DFT results

compound, space group, method, result
rhombohedral Sr2STe, R3m, DFT-PBEsol, unit-cell volume (hexagonal axes) 376.5 Å³; number of formula units Z 3; volume per atom 31.37 Å³
orthorhombic CaMg14VO16, Pmmm, r²SCAN+U, unit-cell volume 310.1 Å³; number of formula units Z 1
rhombohedral GaAl6N3P4, R3m, DFT-PBEsol, unit-cell volume (hexagonal axes) 669.7 Å³; number of atoms in the cell 42
hexagonal NbCoGe, P63mc, MACE-MPA-0 (machine-learned potential), unit-cell volume (Z = 2) 87.70 Å³
trigonal La2Ga6Al, P-3m1, DFT-r2SCAN, unit-cell volume (9 atoms) 184.7 Å³
orthorhombic BeCo2O4, Pnma, DFT-r2SCAN, unit-cell volume (28 atoms) 226.0 Å³
Ni4Sn3Si, P21/m, DFT-r2SCAN, unit-cell volume 248.0 Å³; number of formula units Z 2
tetragonal Na2SnPbI6, P4/mmm, DFT-PBEsol, unit-cell volume 467.7 Å³; number of formula units Z 1
triclinic SbTeSe3, P-1, vdW-DF-cx, unit-cell volume (10 atoms) 269.2 Å³; volume per atom 26.92 Å³
fcc Rh, -, rSCAN, unit-cell volume 55.41 Å³; number of atoms in the cell 4
rhombohedral TaSiC2, R3m, DFT-r2SCAN, "unit-cell volume (hexagonal axes, 12 atoms) 147.4 Å³"
cubic LiYPdPb, F-43m, MS2, unit-cell volume (16 atoms) 309.1 Å³; volume per atom 19.32 Å³
L12 Pd3Au, Pm-3m, DFT-PBE, unit-cell volume 63.76 Å³; number of formula units Z 1
hexagonal Hf4AlC2As, P-6m2, DFT-PBEsol, unit-cell volume (8 atoms) 126.9 Å³; volume per atom 15.86 Å³
cubic ordered Tm3In0.5Al0.5, Fm-3m, DFT-r2SCAN, unit-cell volume 839.4 Å³; number of atoms in the cell 32
α-Sn, Fd-3m, DFT-r2SCAN, unit-cell volume 283.4 Å³; number of atoms in the cell 8
tetragonal LaTaO4, P4/nbm, DFT-HSE06, unit-cell volume 166.3 Å³; number of formula units Z 2; volume per atom 13.86 Å³
MoSi2-type Hf2Cu, I4/mmm, PET-MAD-S 1.6 (machine-learned potential), unit-cell volume (6 atoms) 110.5 Å³
LaThSc2Sb4, R-3m, DFT-r2SCAN, unit-cell volume (hexagonal axes) 708.0 Å³; number of atoms in the cell 24; volume per atom 29.50 Å³
tetragonal Nb3Mo5, P4/mmm, DFT-r2SCAN, unit-cell volume (Z = 1) 131.4 Å³; volume per atom 16.43 Å³
orthorhombic SiS2, Ibam, r²SCAN0, unit-cell volume 318.7 Å³; number of atoms in the cell 12; volume per atom 26.56 Å³
In2SeS, R3m, r²SCAN+rVV10, unit-cell volume (hexagonal axes) 297.6 Å³; number of formula units Z 3
LaFeN3, P21/m, DFT-r2SCAN, unit-cell volume (10 atoms) 131.3 Å³; volume per atom 13.13 Å³
triclinic BaPd(IO3)4, P1, HSEsol, unit-cell volume (Z = 1) 290.3 Å³
hexagonal KAu2, P6/mmm, DFT-r2SCAN, unit-cell volume 83.64 Å³; number of atoms in the cell 3
ScIrCoGa, F-43m, DFT-PBEsol, unit-cell volume 222.3 Å³; number of atoms in the cell 16; volume per atom 13.89 Å³
Zr2NiRh5B2, I4/mmm, DFT-r2SCAN, unit-cell volume (20 atoms) 271.8 Å³
In3Al2Sb5, Imm2, PET-MAD-S 1.6+D3(BJ) (machine-learned potential), unit-cell volume (20 atoms) 642.5 Å³
GeSiO4, Cmmm, PET-OMat-S (machine-learned potential), unit-cell volume 106.4 Å³; number of formula units Z 2
cubic RuSi2, Fm-3m, SCAN, unit-cell volume (Z = 4) 176.8 Å³
Pb4H8N2S2, C2/c, rVV10, unit-cell volume 1046 Å³; number of formula units Z 4
HRhS2, Pmn21, r²SCAN+D3(BJ), unit-cell volume 124.8 Å³; number of formula units Z 2; volume per atom 15.60 Å³